Within r²SCAN, FeCuAl2 in P4/mmm is found to have a modulus of elasticity in shear of 93.5 GPa, a modulus of elasticity in tension of 228 GPa, a transverse contraction ratio of 0.22, a ρ<sub>calc</sub> of 5.81 g/cc, a bulk modulus B of 136 GPa and a universal anisotropy of 0.61. Within r2SCAN+U, monoclinic Mg<sub>2</sub>TaMoO<sub>6</sub> in No. 11 is found to have a modulus of elasticity in shear of 86.7 GPa, a modulus of elasticity in tension of 225 GPa, a transverse contraction ratio of 0.30, a ρ<sub>calc</sub> of 6.42 g/cc, a bulk modulus B of 183 GPa and a universal anisotropy of 0.40. hexagonal CaHg<sub>3</sub> in No. 194 was studied in r²SCAN, where its modulus of elasticity in shear equals 9.3 GPa, its modulus of elasticity in tension equals 26.0 GPa, its transverse contraction ratio equals 0.40, its ρ<sub>calc</sub> equals 10.9 g/cc, its bulk modulus B equals 43.7 GPa and its universal anisotropy equals 2.0. Within r²SCAN, orthorhombic Ti<sub>3</sub>InN in No. 63 is found to have a modulus of elasticity in shear of 81 GPa and a modulus of elasticity in tension of 205 GPa. Within r²SCAN, orthorhombic SrMg<sub>7</sub>Ag<sub>5</sub> in No. 44 is found to have a modulus of elasticity in shear of 21.8 GPa, a modulus of elasticity in tension of 57.6 GPa, a transverse contraction ratio of 0.32, a ρ<sub>calc</sub> of 4.83 g/cc, a bulk modulus B of 54.5 GPa and a universal anisotropy of 1.3. CdI2-type HfTe<sub>2</sub> was studied in r2SCAN+D4, where its modulus of elasticity in shear equals 19 GPa and its modulus of elasticity in tension equals 44 GPa. Within r²SCAN, Y2Pt4Ga5 in Fmmm is found to have a modulus of elasticity in shear of 55.3 GPa, a modulus of elasticity in tension of 146 GPa, a transverse contraction ratio of 0.32, a ρ<sub>calc</sub> of 10.9 g/cc, a bulk modulus B of 137 GPa and a universal anisotropy of 0.11. Within r²SCAN, tetragonal Ta<sub>6</sub>MnRu in No. 139 is found to have a modulus of elasticity in shear of 96.3 GPa, a modulus of elasticity in tension of 254 GPa, a transverse contraction ratio of 0.32, a ρ<sub>calc</sub> of 15.6 g/cc, a bulk modulus B of 230 GPa and a universal anisotropy of 0.05. Within r2SCAN+D4, monoclinic Hf<sub>2</sub>Te<sub>7</sub> in No. 11 is found to have a modulus of elasticity in shear of 15 GPa and a modulus of elasticity in tension of 36 GPa. trigonal LiRu<sub>7</sub>Rh<sub>4</sub> in No. 156 was studied in PBEsol, where its modulus of elasticity in shear equals 126 GPa and its modulus of elasticity in tension equals 323 GPa. orthorhombic Y<sub>3</sub>Pd<sub>4</sub>P<sub>4</sub> in No. 71 was studied in r²SCAN, where its modulus of elasticity in shear equals 33.0 GPa, its modulus of elasticity in tension equals 89.4 GPa, its transverse contraction ratio equals 0.36, its ρ<sub>calc</sub> equals 7.09 g/cc, its bulk modulus B equals 76.5 GPa and its universal anisotropy equals 23. C8H7BF3K in Pca21 was studied in r2SCAN+rVV10, where its modulus of elasticity in shear equals 5.5 GPa, its modulus of elasticity in tension equals 14.0 GPa, its transverse contraction ratio equals 0.28, its ρ<sub>calc</sub> equals 1.54 g/cc, its bulk modulus B equals 10.4 GPa and its universal anisotropy equals 1.2.